Simulation summary

r2SCAN run on Hf2ZrNi2Pd2Sb4 [Pm, #6] finished: ωp = 1.31 eV, vF,rms = 2.29 ×10⁵ m/s, λ × ρ0 = 73.3 ×10⁻¹⁶ Ω m², minimum plasma energy ħω_p = 0.81 eV, maximum plasma energy ħω_p = 1.72 eV, resistivity–mean free path product along the best axis = 51.2 ×10⁻¹⁶ Ω m²
r2SCAN run on La2PtAu3Ge4 [P-4m2] finished: ωp = 4.33 eV, vF,rms = 6.03 ×10⁵ m/s, λ × ρ0 = 17.3 ×10⁻¹⁶ Ω m², minimum plasma energy ħω_p = 3.45 eV, maximum plasma energy ħω_p = 4.71 eV, resistivity–mean free path product along the best axis = 14.7 ×10⁻¹⁶ Ω m²
r2SCAN run on ordered AuIn0.8Al0.2 [P1, #1] finished: ωp = 5.53 eV, vF,rms = 9.03 ×10⁵ m/s, λ × ρ0 = 15.3 ×10⁻¹⁶ Ω m², minimum plasma energy ħω_p = 5.11 eV, maximum plasma energy ħω_p = 6.15 eV, resistivity–mean free path product along the best axis = 13.0 ×10⁻¹⁶ Ω m²
r2SCAN+rVV10 run on BaBi2 [P21/m] finished: ωp = 1.43 eV, vF,rms = 4.90 ×10⁵ m/s, λ × ρ0 = 126 ×10⁻¹⁶ Ω m², minimum plasma energy ħω_p = 0.85 eV, maximum plasma energy ħω_p = 1.89 eV, resistivity–mean free path product along the best axis = 79.9 ×10⁻¹⁶ Ω m²
r2SCAN run on HfPdAu6 [C2/m, #12] finished: ωp = 4.71 eV, vF,rms = 5.97 ×10⁵ m/s, λ × ρ0 = 14.1 ×10⁻¹⁶ Ω m², minimum plasma energy ħω_p = 4.25 eV, maximum plasma energy ħω_p = 5.19 eV, resistivity–mean free path product along the best axis = 11.9 ×10⁻¹⁶ Ω m²
r2SCAN run on Fe3Co3Si2 [Pmmm, #47] finished: ωp = 4.16 eV, vF,rms = 5.21 ×10⁵ m/s, λ × ρ0 = 16.6 ×10⁻¹⁶ Ω m², minimum plasma energy ħω_p = 4.02 eV, maximum plasma energy ħω_p = 4.31 eV, resistivity–mean free path product along the best axis = 15.9 ×10⁻¹⁶ Ω m²
r2SCAN run on TaNb2W [P4/mmm, #123] finished: ωp = 8.08 eV, vF,rms = 6.38 ×10⁵ m/s, λ × ρ0 = 5.21 ×10⁻¹⁶ Ω m², minimum plasma energy ħω_p = 7.97 eV, maximum plasma energy ħω_p = 8.14 eV, resistivity–mean free path product along the best axis = 5.04 ×10⁻¹⁶ Ω m²
r2SCAN run on V4AlC2 [Cmcm, #63] finished: ωp = 3.03 eV, vF,rms = 2.74 ×10⁵ m/s, λ × ρ0 = 15.4 ×10⁻¹⁶ Ω m², minimum plasma energy ħω_p = 2.06 eV, maximum plasma energy ħω_p = 3.85 eV, resistivity–mean free path product along the best axis = 9.63 ×10⁻¹⁶ Ω m²
r2SCAN run on Ca3PdZn3 [C2/m] finished: ωp = 3.60 eV, vF,rms = 4.66 ×10⁵ m/s, λ × ρ0 = 19.9 ×10⁻¹⁶ Ω m², minimum plasma energy ħω_p = 2.58 eV, maximum plasma energy ħω_p = 4.22 eV, resistivity–mean free path product along the best axis = 14.8 ×10⁻¹⁶ Ω m²
r2SCAN run on Ti6Fe5Cu [Immm] finished: ωp = 4.08 eV, vF,rms = 3.41 ×10⁵ m/s, λ × ρ0 = 11.9 ×10⁻¹⁶ Ω m², minimum plasma energy ħω_p = 3.80 eV, maximum plasma energy ħω_p = 4.54 eV, resistivity–mean free path product along the best axis = 9.85 ×10⁻¹⁶ Ω m²
r2SCAN run on TaNb3Mo [Cm, #8] finished: ωp = 6.43 eV, vF,rms = 5.13 ×10⁵ m/s, λ × ρ0 = 6.77 ×10⁻¹⁶ Ω m², minimum plasma energy ħω_p = 5.86 eV, maximum plasma energy ħω_p = 6.98 eV, resistivity–mean free path product along the best axis = 6.04 ×10⁻¹⁶ Ω m²
r2SCAN run on LaMgCd2 [Fm-3m] finished: ωp = 4.82 eV, vF,rms = 7.65 ×10⁵ m/s, λ × ρ0 = 16.3 ×10⁻¹⁶ Ω m²